Nb4NiC2 in Cmcm
functional: r2SCAN
absorption cross section per unit volume of a small sphere in water from 400 to 700 nm: 12 μm²/μm³
absorption cross section per unit volume of a small sphere in water from 700 to 1350 nm: 4.7 μm²/μm³

monoclinic Sr3Au2Sn7 in P2/m
functional: r2SCAN
absorption cross section per unit volume of a small sphere in water from 400 to 700 nm: 18 μm²/μm³
absorption cross section per unit volume of a small sphere in water from 700 to 1350 nm: 4.0 μm²/μm³

CsCo2As2 in I4/mmm
functional: r2SCAN
absorption cross section per unit volume of a small sphere in water from 400 to 700 nm: 18 μm²/μm³
absorption cross section per unit volume of a small sphere in water from 700 to 1350 nm: 5.8 μm²/μm³

Au2AgSb in Pmc21
functional: r2SCAN
absorption cross section per unit volume of a small sphere in water from 400 to 700 nm: 17 μm²/μm³
absorption cross section per unit volume of a small sphere in water from 700 to 1350 nm: 2.9 μm²/μm³

trigonal Sc2Cu6Al in P-3m1
functional: r2SCAN
absorption cross section per unit volume of a small sphere in water from 400 to 700 nm: 25 μm²/μm³
absorption cross section per unit volume of a small sphere in water from 700 to 1350 nm: 3.2 μm²/μm³

monoclinic NbPd2Cu2 in C2/m
functional: r2SCAN
absorption cross section per unit volume of a small sphere in water from 400 to 700 nm: 10 μm²/μm³
absorption cross section per unit volume of a small sphere in water from 700 to 1350 nm: 3.5 μm²/μm³

cubic Fe12CoGe3 in Pm-3m
functional: r2SCAN
absorption cross section per unit volume of a small sphere in water from 400 to 700 nm: 16 μm²/μm³
absorption cross section per unit volume of a small sphere in water from 700 to 1350 nm: 6.1 μm²/μm³

Y5Pd2As in I4/mcm
functional: r2SCAN
absorption cross section per unit volume of a small sphere in water from 400 to 700 nm: 23 μm²/μm³
absorption cross section per unit volume of a small sphere in water from 700 to 1350 nm: 5.6 μm²/μm³